DFT results

## CaV3O7 (Pnma)
r2SCAN+U results
splitting between the top valence band and the next same-spin band: 0.00 eV

## BaLiPt (P4/nmm)
DFT-PBEsol results
ΔEf: -0.54 eV per atom

## BaNbO6PrSr(1-10) (P-1, triclinic), slab: large
the study of adsorption in HSE06 (starting from r2SCAN's structures) results
energy of adsorption of CO from the Heyd–Scuseria–Ernzerhof (HSE06) functional: -0.24 eV

## AlHO3Sr2 (I4mm, tetragonal), +1.5% (110) biaxial strain
SevenNet-0 (machine-learned potential) results
average volume per atom: 13.7 Å3/atom

## CuPt5Zn6 (P2/m, monoclinic)
DFT-r2SCAN results
N(EF) with SOC: 0.21 per eV per atom
E_coh (SOC): 3.73 eV per atom

## Ca2Co3O8 (P-1, triclinic)
GW (G₀W₀@r2SCAN) results
computed Eg: 1.28 eV

## delafossite silver indium oxide
BLYP results
lowest q = 0 optical phonon frequency ν_opt (minus sign if imaginary): 81.64 cm-1

## C6H2Cl2INO2 (Pnma, orthorhombic)
r2SCAN+rVV10 results
abs(CQ) for N: 1.12 MHz
highest ν_NQR(N): 0.901 MHz
electric field gradient Vzz at I: 125 ×10²¹ V/m²
EFG asymmetry parameter η at the I site: 0.11
abs(CQ) for I: 2082 MHz
highest ν_NQR(I): 623 MHz

## BaPdSc2Se4 (Cmcm, orthorhombic)
r2SCAN shifted to the HSE06 gap results
refractive index for 589 nm light polarised parallel to the a-axis: 3.41
refractive index for 589 nm light polarised parallel to the b-axis: 3.37
real part of the refractive index for E ∥ c at 589 nm: 3.94

## Tl2ZrSe3 (P21/m), (010) surface, 6.0 Å film
r2SCAN+rVV10 results
remark: doubtful: it includes the strain energy of another functional's geometry
surface energy γ: 0.54 J/m^2

## Cu2Mg3Y2 (C2/m, monoclinic)
DFT-r2SCAN results
resistivity–mean free path product along the worst axis: 17.5 ×10⁻¹⁶ Ω m²

## FeRbTe2 (C2/c, monoclinic)
r2SCAN+rVV10 results
hole conductivity effective mass (directional harmonic mean): 0.821 mₑ
maximum spin magnetic moment on a single atom: 3.455 Bohr magnetons

## Ba6Ni5O15 (R32)
DFT-r2SCAN results
average volume per atom: 13.9 Å3/atom

## sillenite bismuth silicon oxide, Ni_{Bi} defect, growth conditions giving the lowest defect formation energy
r2SCAN with HSE06 band edges results
formation energy at the VBM for charge state +1: 1.73 eV
formation energy at the VBM for charge state 0: 1.95 eV
formation energy at the VBM for charge state -1: 3.14 eV
formation energy at the VBM for charge state -2: 6.05 eV
formation energy at the VBM for charge state -3: 9.28 eV

## Pb3S2Se (C2/c, monoclinic)
DFT-HSE06 results
computed Eg: 0.86 eV

## Co4MoRhRuTa (Amm2, orthorhombic)
DFT-HSE06 results
density of states within about 0.4 eV of the Fermi energy: 0.469 states/eV per atom
mixing enthalpy with respect to Amm2 TaMoRuCo5 and Amm2 TaMoRuRh5: 8.465 meV per atom